DFT results

| Crystal | Space group | Method | me* along b [m_0] | me* at 7° from the (100) plane normal [m_0] | Effective electron mass at 7° to the c direction [m_0] |
|---|---|---|---|---|---|
| monoclinic CuHgMn₂O₆ | C2/m, no. 12 | r2SCAN+U | 0.75 | 2.2 | 9.4 |